Calculated properties

GaHfInZr in No. 99 / DFT-PBEsol / cell volume V: 77.79 Å³ / number of atoms in the cell: 4
Cd4Sn3S7 in Imm2 / DFT (LDA) / unit-cell volume (Z = 2): 588.3 Å³ / volume per atom: 21.01 Å³